Task: estimate the r2SCAN+rVV10 result for CaZnSb$_{2}$ in I4/mmm.
Answer: conventional cell volume (Z = 4) 405.4 Å³